Computed values

crystal, space group, system, method, minimum optical phonon frequency ω_min at the Γ point (imaginary modes negative) [cm-1]
ZnMoN2, P6_3mc, (10-10)-plane biaxial strain: +2%, PET-MAD-S 1.6 (machine-learned potential), 62.92
In2Sb2S3Se3, R3m, (0001)-plane biaxial strain: +2%, PET-OMat-S+D3(BJ) (machine-learned potential), 24.04